Computed values

Formula; Symmetry; Functional; Remark; Result
neptunium monosulfide; Pm3̄m, No. 221; PBEsol+D3(BJ); another spin order may be lower; M_tot 4.40 μB per formula unit
FeIr₆Ti; P4/mmm, No. 123; r2SCAN meta-GGA; -; net moment 0.00 μB/formula unit
Co₂PdTe₆; P3̄1m, No. 162; r²SCAN+rVV10; -; net moment per formula unit 0.00 μB
CoO₆Sr₂U; Fm3̄m, No. 225; HSE06 hybrid DFT; another spin order may be lower; magnetic moment per formula unit 3.0 μB
BaGeNi; Pnma, No. 62; r²SCAN+rVV10; -; net magnetic moment 0.00 μB per formula unit
TlBS2; R-3c; r²SCAN+rVV10; -; net moment per formula unit 0.00 μB
Ca₂HfO₆Ti; R3, No. 146; r2SCAN meta-GGA; -; net moment per formula unit 0.00 μB
AgCaP; P6₃/mmc, No. 194; r²SCAN+rVV10; -; total magnetic moment 0.00 μB/formula unit
Ca₃N₂Pm₃SnTl; R3̄m, No. 166; r²SCAN+rVV10; 4f moments left out; net moment 0.00 μB/formula unit
BiCl₂LuO₂; P4mm, No. 99; r2SCAN meta-GGA; -; magnetic moment per formula unit 0.00 μB
Y3Te2Se; P-3m1; r2SCAN meta-GGA; -; total magnetic moment per formula unit 0.00 μB
In₂Pd₄Ti₃; P3̄m1, No. 164; r2SCAN meta-GGA; another spin order may be lower; total spin moment 2.01 μB per formula unit
CoFe₄Pd₃; P4/mmm, No. 123; HSE06 hybrid DFT; another spin order may be lower; total magnetic moment 15.97 μB per formula unit
Ta4WOsB4; P4/m; DFT (PBE); -; net magnetic moment 0.00 μB/formula unit
Ba₂BiNbO₆; Cmc2₁, No. 36; r2SCAN meta-GGA; -; total spin moment per formula unit 0.00 μB
GeMnTe₃; R3m, No. 160; r²SCAN+rVV10; -; net moment per formula unit 3.2 μB
Sc5Zr3N8; R-3m; r2SCAN meta-GGA; -; M_tot 0.00 μB per formula unit
AlCs₂H₃; P3̄m1, No. 164; HSEsol; -; magnetic moment 0.00 μB/formula unit
La₂O₆TiY; P3m1, No. 156; DFT (PBEsol); another spin order may be lower; total magnetization per formula unit 1.0 μ_B
BaO₆ReSr₂; I4/m, No. 87; DFT (PBEsol); another spin order may be lower; total spin moment 0.72 μB/formula unit
Ni₅Pa; F4̄3m, No. 216; r2SCAN meta-GGA; -; total magnetic moment per formula unit 0.89 μB
VMo2O8; P-3m1; vdW-DF2; another spin order may be lower; magnetic moment 1.00 μB/formula unit
AsCr₂MnO₈; Cmmm, No. 65; r²SCAN+U; -; total spin moment 2.00 μB per formula unit
Hf₃O₃₂Ti₁₂W; P1, No. 1; HSE06 hybrid DFT; -; total spin moment per formula unit 0.00 μB